First-principles data

Task: estimate the r²SCAN result for Cs3ReN3 in P2_1/c, monoclinic.
Answer: cell volume V 705.9 Å³ and number of formula units Z 4

Q: What does r²SCAN give for Ba4YCu3O9 in Pm-3n?
A: The conventional cell volume (34 atoms) is 525.0 Å³.

Q: What does PET-OMat-S (machine-learned potential) give for Ru3Si in Fm-3m, cubic?
A: The cell volume V is 218.5 Å³, the number of atoms in the cell is 16 and the volume per atom is 13.65 Å³.

Task: estimate the r²SCAN result for α-aluminum.
Answer: cell volume V (4 atoms) 63.61 Å³ and volume per atom 15.90 Å³

Task: estimate the LDA result for V3Mo in Fm-3m, cubic.
Answer: unit cell volume 210.3 Å³ and number of atoms in the cell 16

Q: What does r2SCAN+rVV10 give for Th2OCl in P-3m1?
A: The volume of the conventional unit cell (8 atoms) is 183.9 Å³ and the volume per atom is 22.99 Å³.

Q: What does HISS+SOC give for PdNiSn4 in P4/mmm, tetragonal?
A: The cell volume is 125.5 Å³ and the number of atoms in the cell is 6.

Task: estimate the r²SCAN result for Y3Pd5Al in Imma, orthorhombic.
Answer: volume of the conventional unit cell 695.2 Å³ and number of atoms in the cell 36

Q: What does r2SCAN+rVV10 give for Sr3PbSe4 in I-43m?
A: The cell volume is 1932 Å³, the number of atoms in the cell is 64 and the volume per atom is 30.19 Å³.

Task: estimate the r²SCAN result for InNbO4 in C2/m.
Answer: cell volume V (Z = 4) 342.7 Å³

Task: estimate the PET-OMAD-S (machine-learned potential) result for Ta6WMo5 in Immm, orthorhombic.
Answer: unit cell volume (24 atoms) 392.4 Å³ and volume per atom 16.35 Å³

Q: What does HSEsol give for Cs7RbPd4I24 in Fmm2, orthorhombic?
A: The unit-cell volume (144 atoms) is 5756 Å³ and the volume per atom is 39.97 Å³.